First-principles data

We ran DFT (PBEsol) on Ti2Pd2Ni2InAl [P-4m2, No. 115] and found that its ΔHf is -0.57 eV/atom.